First-principles data

Formula; Symmetry; Case; Method; Remark; Result
KZnAs; P63/mmc, no. 194; -; r2SCAN+rVV10 shifted to the HSE06 gap; -; "calculated onset–gap separation (E_onset − E_gap) 0.02 eV; direct absorption edge (α = 10 μm⁻¹) 1.94 eV; direct absorption coefficient at 589 nm 13 per μm; maximum theoretical PV efficiency for a 0.5-micrometer-thick absorber (direct absorption only) 31.9 %"
GeP2(100) slab; Pbam, no. 55; -; DFT (r2SCAN); -; surface ionization potential 5.68 eV
Zr4GaN2; Cmcm, no. 63; -; DFT (r2SCAN); -; "gallium electric field gradient (Vzz) 3.16 ×10²¹ V/m²; electric field gradient asymmetry η at the gallium nucleus 0.19; modulus of the gallium nuclear quadrupole coupling e²Qq/h 13.1 MHz; Ga NQR frequency ν_NQR (highest line) 6.56 MHz; nitrogen electric field gradient (Vzz) -1.07 ×10²¹ V/m²; electric field gradient asymmetry η at the nitrogen nucleus 0.80"
LiVI4; P-1, no. 2; -; r2SCAN+U+rVV10; -; "electron mass 22° off the [1−10] direction 2.3 mₑ; electron mass 16° off the [01−1] direction 5.0 mₑ; electron mass 22° off the [111] direction 7.7 mₑ"
SiSe2(100) [Ibam] with a NiSi(111) [Pnma] overlayer; -; -; r2SCAN+rVV10 with HSE06 band edges; this method failed a lab check: a barrier's change between two metals on one substrate; "n-type SBH 0.58 eV; p-type SBH 2.07 eV"
AsF3; Pna21, no. 33; -; r2SCAN+SOC; -; r2SCAN gap with SOC 5.74 eV
wurtzite GaN; -; N_i–N_i center; hybrid DFT (HSE06); at or just beyond a band edge in HSE06; "(-1/0) level relative to the valence band maximum 3.20 eV; (-1/0) level's depth below the conduction band minimum 0.00 eV"
Tl2Ce2MnSe6; C2/m, no. 12; -; r2SCAN+rVV10; -; "abs(m_spin) on Ce (SOC) 0.18 Bohr magnetons; abs(m_spin) on Mn (SOC) 4.36 Bohr magnetons; spin contribution to the total magnetic moment with SOC 4.99 μB per formula unit"